Simulation summary

Q: What does r2SCAN give for the Y-Hf-Zn compound YHf2Zn9 [R-3m, #166]?
A: The Fermi-level DOS including spin-orbit effects is 0.46 per eV per atom and the cohesive energy including spin-orbit coupling is 2.77 eV per atom.

Q: What does r2SCAN give for V4SnGeN2 [P-6m2]?
A: The Fermi-level DOS including spin-orbit effects is 0.65 per eV per atom.

Task: estimate the r2SCAN+rVV10 result for RbKZn2BiAs [P3m1, #156].
Answer: Fermi-level DOS including spin-orbit effects 0.03 per eV per atom

Q: What does r2SCAN give for Mn2RhIr [I4/mmm]?
A: The Fermi-level DOS including spin-orbit effects is 0.63 per eV per atom and the cohesive energy including spin-orbit coupling is 4.97 eV per atom.

Task: estimate the r2SCAN result for the Th-Mg-Sn compound ThMgSn [I4/mmm, #139].
Answer: Fermi-level DOS including spin-orbit effects 0.39 per eV per atom

Q: What does r2SCAN give for Ca4Au2N (calcium gold nitride) [I4/mmm, #139]?
A: The Fermi-level DOS including spin-orbit effects is 0.33 per eV per atom.

Q: What does r2SCAN give for Tl3RuO7 (thallium ruthenium oxide) [Pbam, #55]?
A: The Fermi-level DOS including spin-orbit effects is 0.06 per eV per atom.

Task: estimate the r2SCAN result for the Sr-Mg-Au-Al compound SrMg2Au4Al [R-3m, #166].
Answer: Fermi-level DOS including spin-orbit effects 0.41 per eV per atom

Q: What does r2SCAN+rVV10 give for BaAu3As3 (barium gold arsenide) [Pm-3n, #223]?
A: The Fermi-level DOS including spin-orbit effects is 0.32 per eV per atom.

Q: What does r2SCAN give for the Au-In-Ga compound Au2InGa2 [P6_3/mmc, #194]?
A: The Fermi-level DOS including spin-orbit effects is 0.32 per eV per atom.

Task: estimate the r2SCAN result for Ni3Pt4Al2 [C2/m].
Answer: Fermi-level DOS including spin-orbit effects 0.71 per eV per atom and cohesive energy including spin-orbit coupling 5.16 eV per atom

Q: What does r2SCAN give for the Ti-Pt-Al compound TiPtAl [P6_3/mmc, #194]?
A: The Fermi-level DOS including spin-orbit effects is 0.36 per eV per atom and the cohesive energy including spin-orbit coupling is 5.42 eV per atom.

Task: estimate the r2SCAN+rVV10 result for ZnSn4Sb5 [R3m].
Answer: Fermi-level DOS including spin-orbit effects 0.27 per eV per atom

Task: estimate the r2SCAN+rVV10 result for Cs3PbU3Se8 (cesium lead uranium selenide) [R-3m, #166].
Answer: Fermi-level DOS including spin-orbit effects 0.31 per eV per atom

Q: What does r2SCAN give for the Y-Pd-Pt-Ga compound Y2PdPtGa4 [Amm2, #38]?
A: The Fermi-level DOS including spin-orbit effects is 0.36 per eV per atom.

Task: estimate the r2SCAN result for Li2PdSb (lithium palladium antimonide) [F-43m, #216].
Answer: Fermi-level DOS including spin-orbit effects 0.31 per eV per atom